First-principles data

compound & symmetry & method & remark & formation energy [eV per atom] & observed \\
\hline
AlGa$_2$Pd$_6$ & P4$_2$/mnm & DFT-r2SCAN & - & -0.66 & - \\
RbFr$_2$AsI$_6$ & Fm-3m & r2SCAN+rVV10 & - & -1.08 & - \\
SnNi$_9$Ti$_2$ & P4/mmm & DFT-r2SCAN & - & -0.35 & - \\
GaInZnO$_4$ & R3m & r2SCAN+rVV10 & - & -1.93 & - \\
chalcopyrite SnCdP$_2$ & I-42d & HSEsol & - & -0.15 & formation enthalpy = -89.8 kJ/mol \\
C10H14O5 & P-1 & r2SCAN+rVV10 & - & -0.41 & - \\
SnZrTiS$_2$Se$_4$ & Cm & BEEF-vdW & - & -0.95 & - \\
CdPbSn$_2$Se$_4$ & Cmmm & rSCAN & doubtful: it includes the strain energy of another functional's geometry & -0.52 & - \\
NiCaKCl$_6$ & C2 & r2SCAN+U+rVV10 & - & -1.65 & - \\
ZrAg$_2$BaF$_8$ & P2/m & DFT-r2SCAN & - & -3.08 & - \\
NaCO2Cl & C2/m & DFT-r2SCAN & - & -1.62 & - \\
K4Sr(CN2)3 & Im-3m & DFT-r2SCAN & - & -0.70 & - \\
Hg$_2$CdMgTe$_4$ & P3m1 & DFT-PBEsol & - & -0.36 & - \\
Pr2PdO4 & I4/mmm & DFT-r2SCAN & - & -2.71 & - \\
K6Fe2O5 & Cm & r2SCAN+U & - & -1.49 & - \\
Cu$_5$U & F-43m & LDA+SOC & - & 0.11 & - \\